Crystal, Symmetry, Method, Remark, Result
chromium gallium carbide (Cr2GaC), P6_3/mmc, r2SCAN meta-GGA, -, square root of the c-axis mean-square displacement (MSD) of Cr at 298 K 0.061 Å; rms displacement of Cr perpendicular to c at 298 K 0.060 Å; square root of the c-axis mean-square displacement (MSD) of Ga at 298 K 0.063 Å; rms displacement of Ga perpendicular to c at 298 K 0.093 Å; square root of the c-axis mean-square displacement (MSD) of C at 298 K 0.072 Å; rms displacement of C perpendicular to c at 298 K 0.062 Å
La2FeAlO6, R-3, r2SCAN+U, -, square root of the c-axis mean-square displacement (MSD) of O at 298 K 0.093 Å; rms displacement of O perpendicular to c at 298 K 0.084 Å
NiPdO3, R-3, r2SCAN+U, -, square root of the c-axis mean-square displacement (MSD) of Ni at 298 K 0.065 Å; rms displacement of Ni perpendicular to c at 298 K 0.062 Å; square root of the c-axis mean-square displacement (MSD) of Pd at 298 K 0.053 Å; rms displacement of Pd perpendicular to c at 298 K 0.049 Å; square root of the c-axis mean-square displacement (MSD) of O at 298 K 0.071 Å; rms displacement of O perpendicular to c at 298 K 0.066 Å
Y3(BO3)S3, P-1, r2SCAN meta-GGA, -, root-mean-square displacement of oxygen atoms along a at 298 K 0.089 Å; b-axis RMS displacement of O at 298 K 0.098 Å; square root of the c-axis mean-square displacement (MSD) of O at 298 K 0.089 Å; root-mean-square displacement of sulfur atoms along a at 298 K 0.082 Å; b-axis RMS displacement of S at 298 K 0.080 Å; square root of the c-axis mean-square displacement (MSD) of S at 298 K 0.079 Å
cobalt(II) tellurite (CoTeO3), Pnma, r2SCAN+U, -, root-mean-square displacement of cobalt atoms along a at 298 K 0.083 Å; b-axis RMS displacement of Co at 298 K 0.075 Å; square root of the c-axis mean-square displacement (MSD) of Co at 298 K 0.083 Å; root-mean-square displacement of tellurium atoms along a at 298 K 0.069 Å; b-axis RMS displacement of Te at 298 K 0.073 Å; square root of the c-axis mean-square displacement (MSD) of Te at 298 K 0.065 Å
Cu2SiS3, Cmc21, r2SCAN meta-GGA, -, root-mean-square displacement of copper atoms along a at 298 K 0.122 Å; b-axis RMS displacement of Cu at 298 K 0.118 Å; square root of the c-axis mean-square displacement (MSD) of Cu at 298 K 0.110 Å; root-mean-square displacement of silicon atoms along a at 298 K 0.081 Å; b-axis RMS displacement of Si at 298 K 0.081 Å; square root of the c-axis mean-square displacement (MSD) of Si at 298 K 0.080 Å
Rb2MoO3(SeO3), Pnma, r2SCAN meta-GGA, -, root-mean-square displacement of rubidium atoms along a at 298 K 0.134 Å; b-axis RMS displacement of Rb at 298 K 0.138 Å; square root of the c-axis mean-square displacement (MSD) of Rb at 298 K 0.150 Å; root-mean-square displacement of molybdenum atoms along a at 298 K 0.087 Å; b-axis RMS displacement of Mo at 298 K 0.099 Å; square root of the c-axis mean-square displacement (MSD) of Mo at 298 K 0.103 Å
Gd2NBr3, P-1, r2SCAN+rVV10, -, root-mean-square displacement of gadolinium atoms along a at 298 K 0.099 Å; b-axis RMS displacement of Gd at 298 K 0.102 Å; square root of the c-axis mean-square displacement (MSD) of Gd at 298 K 0.096 Å; root-mean-square displacement of nitrogen atoms along a at 298 K 0.097 Å; b-axis RMS displacement of N at 298 K 0.107 Å; square root of the c-axis mean-square displacement (MSD) of N at 298 K 0.092 Å
chalcopyrite Ga0.5Al0.5As, I-42d, r2SCAN meta-GGA, -, square root of the c-axis mean-square displacement (MSD) of Ga at 298 K 0.090 Å; rms displacement of Ga perpendicular to c at 298 K 0.091 Å; square root of the c-axis mean-square displacement (MSD) of Al at 298 K 0.090 Å; rms displacement of Al perpendicular to c at 298 K 0.090 Å; square root of the c-axis mean-square displacement (MSD) of As at 298 K 0.083 Å; rms displacement of As perpendicular to c at 298 K 0.084 Å
SnB4S7, Pmn2_1, r2SCAN meta-GGA, -, root-mean-square displacement of tin atoms along a at 298 K 0.103 Å; b-axis RMS displacement of Sn at 298 K 0.106 Å; square root of the c-axis mean-square displacement (MSD) of Sn at 298 K 0.114 Å; root-mean-square displacement of boron atoms along a at 298 K 0.078 Å; b-axis RMS displacement of B at 298 K 0.076 Å; square root of the c-axis mean-square displacement (MSD) of B at 298 K 0.078 Å
K2Ta4O11, R-3c, r2SCAN meta-GGA, -, square root of the c-axis mean-square displacement (MSD) of K at 298 K 0.109 Å; rms displacement of K perpendicular to c at 298 K 0.091 Å; square root of the c-axis mean-square displacement (MSD) of Ta at 298 K 0.054 Å; rms displacement of Ta perpendicular to c at 298 K 0.072 Å; square root of the c-axis mean-square displacement (MSD) of O at 298 K 0.076 Å; rms displacement of O perpendicular to c at 298 K 0.085 Å
scandium zirconate (Sc4Zr3O12), P-1, r2SCAN meta-GGA, -, root-mean-square displacement of scandium atoms along a at 298 K 0.070 Å; b-axis RMS displacement of Sc at 298 K 0.075 Å; square root of the c-axis mean-square displacement (MSD) of Sc at 298 K 0.071 Å; root-mean-square displacement of zirconium atoms along a at 298 K 0.066 Å; b-axis RMS displacement of Zr at 298 K 0.060 Å; square root of the c-axis mean-square displacement (MSD) of Zr at 298 K 0.064 Å
Mg6ZnCoO8, P4/mmm, r2SCAN+U, -, square root of the c-axis mean-square displacement (MSD) of O at 298 K 0.065 Å; rms displacement of O perpendicular to c at 298 K 0.065 Å
CsNaSe, P4/nmm, r2SCAN+rVV10, -, square root of the c-axis mean-square displacement (MSD) of Cs at 298 K 0.156 Å; rms displacement of Cs perpendicular to c at 298 K 0.158 Å; square root of the c-axis mean-square displacement (MSD) of Na at 298 K 0.152 Å; rms displacement of Na perpendicular to c at 298 K 0.141 Å; square root of the c-axis mean-square displacement (MSD) of Se at 298 K 0.140 Å; rms displacement of Se perpendicular to c at 298 K 0.126 Å
lanthanum orthoantimonate (LaSbO4), P2_1/c, r2SCAN meta-GGA, -, root-mean-square displacement of lanthanum atoms along a at 298 K 0.074 Å; b-axis RMS displacement of La at 298 K 0.096 Å; square root of the c-axis mean-square displacement (MSD) of La at 298 K 0.075 Å; root-mean-square displacement of antimony atoms along a at 298 K 0.075 Å; b-axis RMS displacement of Sb at 298 K 0.062 Å; square root of the c-axis mean-square displacement (MSD) of Sb at 298 K 0.069 Å
CCPSe (CuCrP2Se6), C2, r2SCAN+rVV10, At 298 K the displacement of Cu is too large for harmonic theory to hold, root-mean-square displacement of copper atoms along a at 298 K 0.424 Å; b-axis RMS displacement of Cu at 298 K 0.347 Å; square root of the c-axis mean-square displacement (MSD) of Cu at 298 K 0.450 Å; root-mean-square displacement of chromium atoms along a at 298 K 0.088 Å; b-axis RMS displacement of Cr at 298 K 0.088 Å; square root of the c-axis mean-square displacement (MSD) of Cr at 298 K 0.117 Å
SrCr2As2, I4/mmm, r2SCAN meta-GGA, -, square root of the c-axis mean-square displacement (MSD) of Sr at 298 K 0.109 Å; rms displacement of Sr perpendicular to c at 298 K 0.103 Å; square root of the c-axis mean-square displacement (MSD) of Cr at 298 K 0.098 Å; rms displacement of Cr perpendicular to c at 298 K 0.096 Å; square root of the c-axis mean-square displacement (MSD) of As at 298 K 0.102 Å; rms displacement of As perpendicular to c at 298 K 0.093 Å
Ca2GeB2O7, P-42_1m, r2SCAN meta-GGA, -, square root of the c-axis mean-square displacement (MSD) of O at 298 K 0.070 Å; rms displacement of O perpendicular to c at 298 K 0.075 Å
CaCuGeO4·H2O, P2_1/c, r2SCAN meta-GGA, -, root-mean-square displacement of calcium atoms along a at 298 K 0.086 Å; b-axis RMS displacement of Ca at 298 K 0.080 Å; square root of the c-axis mean-square displacement (MSD) of Ca at 298 K 0.079 Å; root-mean-square displacement of copper atoms along a at 298 K 0.083 Å; b-axis RMS displacement of Cu at 298 K 0.075 Å; square root of the c-axis mean-square displacement (MSD) of Cu at 298 K 0.082 Å
Sr3Cu2Zn2As4, P-3m1, r2SCAN meta-GGA, -, square root of the c-axis mean-square displacement (MSD) of As at 298 K 0.094 Å; rms displacement of As perpendicular to c at 298 K 0.082 Å
YMnGe, Pnma, r2SCAN meta-GGA, -, root-mean-square displacement of germanium atoms along a at 298 K 0.077 Å; b-axis RMS displacement of Ge at 298 K 0.072 Å; square root of the c-axis mean-square displacement (MSD) of Ge at 298 K 0.092 Å
Sr2Sc2(B2O5)(BO3)2, P-1, r2SCAN meta-GGA, -, root-mean-square displacement of strontium atoms along a at 298 K 0.084 Å; b-axis RMS displacement of Sr at 298 K 0.092 Å; square root of the c-axis mean-square displacement (MSD) of Sr at 298 K 0.085 Å; root-mean-square displacement of scandium atoms along a at 298 K 0.069 Å; b-axis RMS displacement of Sc at 298 K 0.068 Å; square root of the c-axis mean-square displacement (MSD) of Sc at 298 K 0.075 Å
inverse trirutile Cr2WO6, -, r2SCAN+U, -, square root of the c-axis mean-square displacement (MSD) of Cr at 298 K 0.050 Å; rms displacement of Cr perpendicular to c at 298 K 0.056 Å; square root of the c-axis mean-square displacement (MSD) of W at 298 K 0.047 Å; rms displacement of W perpendicular to c at 298 K 0.052 Å; square root of the c-axis mean-square displacement (MSD) of O at 298 K 0.062 Å; rms displacement of O perpendicular to c at 298 K 0.070 Å
BaHf(PO4)2, P-3, r2SCAN meta-GGA, -, square root of the c-axis mean-square displacement (MSD) of Ba at 298 K 0.090 Å; rms displacement of Ba perpendicular to c at 298 K 0.122 Å; square root of the c-axis mean-square displacement (MSD) of Hf at 298 K 0.078 Å; rms displacement of Hf perpendicular to c at 298 K 0.069 Å; square root of the c-axis mean-square displacement (MSD) of P at 298 K 0.082 Å; rms displacement of P perpendicular to c at 298 K 0.072 Å
BaSc2F8, C2/m, r2SCAN meta-GGA, -, root-mean-square displacement of fluorine atoms along a at 298 K 0.100 Å; b-axis RMS displacement of F at 298 K 0.093 Å; square root of the c-axis mean-square displacement (MSD) of F at 298 K 0.097 Å
IrAsSe, Pca2_1, r2SCAN meta-GGA, -, root-mean-square displacement of selenium atoms along a at 298 K 0.056 Å; b-axis RMS displacement of Se at 298 K 0.056 Å; square root of the c-axis mean-square displacement (MSD) of Se at 298 K 0.056 Å
Ag3SbS4, I-42m, r2SCAN meta-GGA, -, square root of the c-axis mean-square displacement (MSD) of Ag at 298 K 0.209 Å; rms displacement of Ag perpendicular to c at 298 K 0.226 Å; square root of the c-axis mean-square displacement (MSD) of Sb at 298 K 0.115 Å; rms displacement of Sb perpendicular to c at 298 K 0.114 Å; square root of the c-axis mean-square displacement (MSD) of S at 298 K 0.158 Å; rms displacement of S perpendicular to c at 298 K 0.156 Å
double perovskite LiSm2OsO6, -, r2SCAN meta-GGA, -, root-mean-square displacement of osmium atoms along a at 298 K 0.059 Å; b-axis RMS displacement of Os at 298 K 0.059 Å; square root of the c-axis mean-square displacement (MSD) of Os at 298 K 0.058 Å; root-mean-square displacement of oxygen atoms along a at 298 K 0.082 Å; b-axis RMS displacement of O at 298 K 0.079 Å; square root of the c-axis mean-square displacement (MSD) of O at 298 K 0.080 Å
KEuSiS4, P2_1, r2SCAN meta-GGA, -, root-mean-square displacement of silicon atoms along a at 298 K 0.100 Å; b-axis RMS displacement of Si at 298 K 0.108 Å; square root of the c-axis mean-square displacement (MSD) of Si at 298 K 0.114 Å; root-mean-square displacement of sulfur atoms along a at 298 K 0.117 Å; b-axis RMS displacement of S at 298 K 0.130 Å; square root of the c-axis mean-square displacement (MSD) of S at 298 K 0.125 Å
Ba3(BO3)As, P6_3/mmc, r2SCAN meta-GGA, -, square root of the c-axis mean-square displacement (MSD) of O at 298 K 0.137 Å; rms displacement of O perpendicular to c at 298 K 0.086 Å
YCoB2, Pnma, r2SCAN meta-GGA, -, root-mean-square displacement of boron atoms along a at 298 K 0.069 Å; b-axis RMS displacement of B at 298 K 0.062 Å; square root of the c-axis mean-square displacement (MSD) of B at 298 K 0.072 Å
iridium dinitride (IrN2), P2_1/c, r2SCAN meta-GGA, -, root-mean-square displacement of iridium atoms along a at 298 K 0.037 Å; b-axis RMS displacement of Ir at 298 K 0.035 Å; square root of the c-axis mean-square displacement (MSD) of Ir at 298 K 0.036 Å; root-mean-square displacement of nitrogen atoms along a at 298 K 0.051 Å; b-axis RMS displacement of N at 298 K 0.050 Å; square root of the c-axis mean-square displacement (MSD) of N at 298 K 0.050 Å